Calculated properties

Within vdW-DF-cx, InNaSe2 [#166] is found to have a unit-cell volume (hexagonal axes, Z = 3) of 289.2 Å³ and a volume per atom of 24.10 Å³.
Within r2SCAN, NbTaSrBaO7 [#1] is found to have a cell volume of 208.7 Å³, a number of atoms in the cell of 11 and a volume per atom of 18.97 Å³.
Within r2SCAN, Ir3RhBa2 [#53] is found to have a unit cell volume of 244.3 Å³, a number of atoms in the cell of 12 and a volume per atom of 20.36 Å³.
RbPbI2Br [Pmmm] was studied in PET-MAD-S 1.6 (machine-learned potential), where its unit-cell volume (Z = 1) equals 223.6 Å³.
Ga3CuAs2Te2 [#115] was studied in r2SCAN, where its cell volume equals 199.8 Å³ and its number of atoms in the cell equals 8.
Within r2SCAN, In2W3O12 (indium(III) tungstate) [#230] is found to have a conventional cell volume (136 atoms) of 2346 Å³.
Within PBEsol, Sc2HfS4 [Cmmm] is found to have a unit-cell volume of 264.9 Å³, a number of atoms in the cell of 14 and a volume per atom of 18.92 Å³.
VGeW [I4mm] was studied in SevenNet-l3i5 (machine-learned potential), where its unit cell volume (6 atoms) equals 87.82 Å³.
Within r2SCAN+D4, PtS2 (platinum disulphide) [#166] is found to have a unit cell volume (hexagonal axes) of 179.8 Å³ and a number of atoms in the cell of 9.
Within r2SCAN, Mg5Pd4Sb4 [P-43m] is found to have a unit cell volume (Z = 1) of 262.1 Å³.
CuSr3Ba [#221] was studied in r2SCAN, where its unit-cell volume (5 atoms) equals 239.8 Å³.
Within PET-OMat-S (machine-learned potential), SnGe [F-43m] is found to have a volume of the unit cell (8 atoms) of 240.0 Å³.
Within r2SCAN+U+rVV10, K2CrF4 [P21/c] is found to have a unit cell volume (14 atoms) of 226.5 Å³.
Within LDA, InSc2S [#160] is found to have a conventional cell volume (hexagonal axes, 12 atoms) of 236.8 Å³.
Within r2SCAN, ZrCaS2 [#166] is found to have a unit cell volume (hexagonal axes) of 237.5 Å³, a number of formula units Z of 3 and a volume per atom of 19.79 Å³.
RhFeCr2N [#25] was studied in r2SCAN, where its unit cell volume equals 59.00 Å³ and its number of formula units Z equals 1.
Within rev-vdW-DF2, Cd3SnSe3Te [#47] is found to have a conventional cell volume of 203.9 Å³ and a number of formula units Z of 1.
Within PET-OMat-S (machine-learned potential), AlIn2As3 [#164] is found to have a unit cell volume (12 atoms) of 264.4 Å³.
Within r2SCAN+D4, matlockite-type BaFCl [#129] is found to have a volume of the conventional unit cell of 138.7 Å³ and a number of formula units Z of 2.
Zn6CdMgS8 [#111] was studied in SevenNet-0 (machine-learned potential), where its unit cell volume equals 340.8 Å³ and its number of formula units Z equals 1.
Li2Au [#141] was studied in PBEsol, where its volume of the conventional unit cell equals 358.9 Å³, its number of atoms in the cell equals 24 and its volume per atom equals 14.96 Å³.
Within PET-OMat-S (machine-learned potential), ZnCd4Se2Te3 [Cm] is found to have a volume of the conventional unit cell (20 atoms) of 643.6 Å³.
Within HSEsol, NiLuC2 [#38] is found to have a unit cell volume (8 atoms) of 89.44 Å³.
Within optB86b-vdW, SrPdAu4 [P-6m2] is found to have a volume of the conventional unit cell of 123.9 Å³ and a number of atoms in the cell of 6.